Computed values

Calculations on monoclinic Ta2NiAs (space group P21/m) with r2SCAN yield a bulk modulus B of 225 GPa. With PBEsol, we obtain for tetragonal LaAu2ZnGe (space group I-4m2) a mean atomic volume of 20 A^3/atom. Calculations on hexagonal BaAg2Al (space group P63/mmc) with r2SCAN yield an electric field gradient V_zz at Al of 2.26 ×10²¹ V/m², a quadrupole asymmetry parameter for aluminum of 0.00, an Al quadrupolar coupling magnitude of 8.00 MHz and a frequency of the uppermost Al NQR line of 2.40 MHz. Calculations on orthorhombic EuLu2O4 (space group Pnma) with r²SCAN shifted to the HSE06 gap yield a static index of refraction (electronic only) of 2.14, a high-frequency relative permittivity of 4.56, a n at 589 nm of 2.64, a static electronic birefringence of 0.239, a birefringence at 589 nm of 1.293 and a lowest photon energy with direct absorption coefficient α_dir ≥ 1 μm⁻¹ of 2.06 eV. With MACE-MPA-0 (machine-learned potential), we obtain for orthorhombic Zr2CoSi2 (space group Immm) a G_VRH of 95.83 GPa, an E_VRH of 237.6 GPa, a Voigt-Reuss-Hill Poisson ratio ν_VRH of 0.239, a longitudinal sound velocity v_l (polycrystalline) of 6.741 km/s, an aggregate shear-wave velocity V_S of 3.945 km/s and a Debye temperature derived from elastic moduli of 516.3 K. With r²SCAN shifted to the HSE06 gap, we obtain for monoclinic La2PaPuN6 (space group P21/c) a calculated offset of the absorption onset above the band gap of 0.28 eV, a lowest photon energy with direct absorption coefficient α_dir ≥ 10 μm⁻¹ of 2.39 eV, a direct absorption coefficient at 589 nm of 0.41 per μm and an ideal solar cell efficiency for a 0.5 μm thick absorber with direct absorption only of 17.3 %. Calculations on orthorhombic RbPbIn2Br5 (space group Cmc21) with r²SCAN+rVV10 yield a per-atom electron population of the occupied Rb(4p) states of 6.0, an occupied Rb 4p band centre relative to the VBM of -10.81 eV, a per-atom electron population of the occupied Pb(6s) states of 2.0, an occupied Pb 6s band centre relative to the VBM of -7.34 eV, a per-atom electron population of the occupied Pb(6p) states of 1.4 and a per-atom electron population of the occupied In(5s) states of 1.9. Calculations on the (100) surface of YAlO3 (space group Pnma) (ending in 2 O over Y, from the bulk band edges) with r2SCAN yield a surface electron affinity of 0.8 eV. Calculations on tetragonal Y2AuZn3Al4 (space group P-4m2) with r2SCAN yield a Re ε_r at 633 nm wavelength of 3.3 and an imaginary part of the relative permittivity at 633 nm of 22. Calculations on tetragonal CoFeRhO4 (space group P4122) with r2SCAN yield a Curie-Weiss temperature θ_CW of -329 K, a bandwidth of the spin-wave dispersion of 73 meV and an exchange stiffness A of 4.5 pJ/m. With r²SCAN+rVV10, we obtain for Ba8As5 (space group C2/m) a crystallographic density D_x of 4.05 g cm⁻³. Calculations on orthorhombic Sc2NiS (space group Cmcm) with r2SCAN yield an elastic tensor component C11 of 151 GPa, an elastic tensor component C12 of 61.3 GPa, an elastic tensor component C13 of 91.9 GPa, an elastic tensor component C22 of 167 GPa, an elastic tensor component C23 of 83.0 GPa and an elastic tensor component C33 of 149 GPa.